We ran r²SCAN+rVV10 on IrS2 [P-1] and found that its volume-normalised absorption cross-section of a small spherical particle in water over 400–700 nm is 8.3 μm²/μm³ and its volume-normalised absorption cross-section of a small spherical particle in water over 700–1350 nm is 1.8 μm²/μm³.